DFT results

- Rb₂Br₃ClF₂ (R3m): r²SCAN unit cell volume (hexagonal axes) 862.6 Å³, number of formula units Z 3, volume per atom 35.94 Å³